## Ni4Sc3Si4 [Immm], (1 2 1) surface
r2SCAN results
adsorption energy of whole H2S in r2SCAN: -0.78 eV